DFT results

ordered Zr₀.₅Ti₀.₅Ge [P2/m]
functional: PET-OMat-S (machine-learned potential)
unit cell volume: 71.19 Å³
number of atoms in the cell: 4

K2TiRuF6 [Fm-3m]
functional: PBEsol
remark: doubtful
unit cell volume (40 atoms): 619.6 Å³
volume per atom: 15.49 Å³

Ta₃Si₅ [Pmmm]
functional: r²SCAN
unit cell volume: 121.9 Å³
number of formula units Z: 1

Cd₄Hg₄SSeTe₆ [Pmm2]
functional: Stillinger-Weber (force field)
unit cell volume (16 atoms): 508.7 Å³
volume per atom: 31.79 Å³

Bi₃Fe₂SbO₁₀ [Pnnm]
functional: r2SCAN+U+rVV10
unit cell volume: 846.1 Å³
number of atoms in the cell: 64

LiGdMg₂Mo₆O₁₆ [P3m1]
functional: r2SCANh
unit cell volume: 298.7 Å³
number of formula units Z: 1

ordered SnS₀.₅Se₁.₅ [C2/m]
functional: PET-MAD-S 1.6+D3(BJ) (machine-learned potential)
unit cell volume: 609.2 Å³
number of atoms in the cell: 24

In₂AlAs₃ [P3m1]
functional: PET-OMat-S (machine-learned potential)
unit cell volume (6 atoms): 165.0 Å³

ZnCdTe2 [P3m1]
functional: rVV10
unit cell volume: 284.1 Å³
number of atoms in the cell: 8

Ca₂ZnH₃O₃F₃ [Cm]
functional: PBEsol
unit cell volume: 294.8 Å³
number of formula units Z: 2

KScO₂ [R-3m]
functional: r²SCAN
unit cell volume (hexagonal axes, 12 atoms): 163.8 Å³

KAu₃S₂ [P-3m1]
functional: HSE06
unit cell volume (6 atoms): 177.3 Å³

Sn2Sb2Te2Se3 [Cm]
functional: r²SCAN
unit cell volume: 553.4 Å³
number of formula units Z: 2

Al₆P₃As₂Sb [P3m1]
functional: PBEsol
unit cell volume (12 atoms): 270.6 Å³

Sn6SiC5 [Cm]
functional: r²SCAN
unit cell volume: 447.3 Å³
number of atoms in the cell: 24

TiTa₃ [P4/mmm]
functional: MACE-MPA-0 (machine-learned potential)
unit cell volume (4 atoms): 71.22 Å³
volume per atom: 17.80 Å³

BiPo2Te2 [R-3m]
functional: rev-vdW-DF2
unit cell volume (hexagonal axes): 525.8 Å³
number of atoms in the cell: 15

LaPt₂Cu₂ [P4/mmm]
functional: vdW-DF3-opt2
unit cell volume (Z = 1): 92.11 Å³

Sr₅Ag [P4/mmm]
functional: HSE06
unit cell volume (6 atoms): 286.3 Å³

KSnAs [R3m]
functional: rMS-RPBEl
unit cell volume (hexagonal axes): 300.2 Å³
number of atoms in the cell: 9

InGa₂As₃ [P3m1]
functional: PBE
unit cell volume: 154.7 Å³
number of atoms in the cell: 6

Y₂SH₄ [R-3m]
functional: HSE06
unit cell volume (hexagonal axes, Z = 3): 246.8 Å³
volume per atom: 11.75 Å³

Cu₂ZnSnS₂Te₂ [Fmm2]
functional: HSE06
unit cell volume (32 atoms): 779.1 Å³
volume per atom: 24.35 Å³

WSe3 [P4/mbm]
functional: PET-OMAD-S (machine-learned potential)
unit cell volume: 559.4 Å³
number of formula units Z: 4